AcI$_{3}$ (space group P$\bar{6}$) / r²SCAN+rVV10 / magnetic moment 0.00 μB per formula unit
AlFe$_{4}$LiSe$_{8}$ (space group F$\bar{4}$3m) / WC (remark: another spin order may be lower) / magnetic moment 4.19 μB per formula unit
CdMg$_{3}$S$_{4}$ (space group P6$_{3}$mc) / HSE06 hybrid DFT / magnetic moment 0.00 μB per formula unit
CoFe$_{3}$MnNi$_{3}$ (space group P$\bar{4}$m2) / r2SCAN meta-GGA (remark: another spin order may be lower) / magnetic moment 15.85 μB per formula unit
Ho$_{2}$Mg (space group Cmcm) / r²SCAN+rVV10 (remark: 4f moments left out) / magnetic moment 0.00 μB per formula unit
CoScSn$_{2}$ (space group Cmcm) / r2SCAN meta-GGA / magnetic moment 0.4 μB per formula unit
F$_{6}$SiSr (space group R$\bar{3}$m) / r2SCAN meta-GGA / magnetic moment 0.00 μB per formula unit
Co$_{2}$MnNi (space group P4/mmm) / DFT (PBEsol) (remark: another spin order may be lower) / magnetic moment 3.61 μB per formula unit
CaMgVI6 (space group P312) / r²SCANh (remark: another spin order may be lower) / magnetic moment 3.00 μB per formula unit
Pd2FeAl (space group I4/mmm) / r2SCAN meta-GGA / magnetic moment 0.00 μB per formula unit
TlFeF6 (space group R-3) / HSE06 hybrid DFT / magnetic moment 0.00 μB per formula unit
B2 LaMg (space group Pm$\bar{3}$m) / DFT (PBE) / magnetic moment 0.00 μB per formula unit
NbVI6 (space group P-31m) / DFT-LDA (remark: other calculations of this phase find no net moment) / magnetic moment 2.92 μB per formula unit
CoCrIr$_{2}$ (space group Pmmn) / r2SCAN meta-GGA / magnetic moment 0.66 μB per formula unit
CoFeAlO4 (space group Imma) / PBE+U / magnetic moment 0.00 μB per formula unit
CoGaMn$_{2}$ (space group Imm2) / r2SCAN meta-GGA / magnetic moment 0.00 μB per formula unit